When TiCu2Ga [Fm-3m] is calculated with DFT-r2SCAN, the cell volume is 212.0 Å³ and the number of formula units Z is 4.

We ran DFT-r2SCAN on rhombohedral Ag$_8$Sb$_7$Te$_{16}$W [R-3m] and found that its cell volume (hexagonal axes, Z = 3) is 2686 Å³.

We ran DFT-r2SCAN on Heusler Co2MnGa [Fm-3m] and found that its cell volume (Z = 4) is 182.9 Å³.

When CaF2-type CoSi$_2$ is calculated with DFT (LDA), the cell volume (12 atoms) is 147.7 Å³.